Computed values

Within DFT (r2SCAN), SnAs3 (Pmm2) is found to have a unscreened plasma energy of free electrons of 5.94 eV, a least unscreened plasma energy over polarisations of 3.44 eV, a lowest plasmon of 16.96 eV, a plasmonic quality −ε1/ε2 at 633 nm of 0.17, a sunlight absorbed by an opaque piece of 36 % and a daylight through a 10 nm film of 17 %. sodium fluoride (110) with a nickel (111) overlayer was studied in r²SCAN+rVV10 with HSE06 band edges, where its electron barrier equals 3.37 eV. Br6 Cu1 Mn1 (C2/m, no. 12) was studied in r²SCAN+U+rVV10, where its electrons per atom (filled shells, Cu 3d) equals 9.5, its band centre from the valence band top (filled shells, Cu 3d) equals -3.56 eV, its electrons per atom (filled shells, Mn 3d) equals 5.2, its band centre from the valence band top (filled shells, Mn 3d) equals -4.24 eV, its electrons per atom (filled shells, Br 4p) equals 5.3 and its band centre from the valence band top (filled shells, Br 4p) equals -2.05 eV. Within DFT (r2SCAN), L21 DyCu2In is found to have an electrons per atom (filled shells, Dy 5d) of 2.6, a band centre from the Fermi level (filled shells, Dy 5d) of -2.36 eV, an electrons per atom (filled shells, Cu 3d) of 9.7, a band centre from the Fermi level (filled shells, Cu 3d) of -3.04 eV, an electrons per atom (filled shells, In 5s) of 1.2 and a band centre from the Fermi level (filled shells, In 5s) of -6.13 eV. Heusler Ru2TiSi was studied in HSE06+SOC, where its undoped Seebeck coefficient (600 K) equals 152 μV/K and its undoped Seebeck coefficient (900 K) equals 128 μV/K. Ag1 Ga1 Se4 Zn2 (Pm, no. 6) was studied in r²SCAN+SOC (remark: The undoped crystal's own electrons and holes change the coefficient by 10 μV/K or more up to 10¹⁹ per cm³ at 300 K, up to 10²⁰ at 600 K and up to 10²⁰ at 900 K, and the second set's often at heavier doping and lower temperature too. Those values, of which some even have their sign reversed, hang on the gap, and on giving electrons and holes the same relaxation time. r2SCAN usually makes a gap too narrow. HSE06 gives these bands a gap of 0.53 eV), where its undoped conductivity over relaxation time (300 K) equals 0.48 ×10¹⁸ per Ω m s, its undoped conductivity over relaxation time (600 K) equals 1.6 ×10¹⁸ per Ω m s and its undoped conductivity over relaxation time (900 K) equals 3.1 ×10¹⁸ per Ω m s. Within r²SCAN+rVV10, Ag1 Np1 Se3 Tl1 (Cmcm, no. 63) is found to have a distance to the next valence band of its spin of 0.02 eV. Cu1 Ga3 Sc2 (Fmmm, no. 69) was studied in DFT (r2SCAN), where its absorption of a small sphere in water (400 to 700 nm) equals 15 μm²/μm³ and its absorption of a small sphere in water (700 to 1350 nm) equals 6.5 μm²/μm³.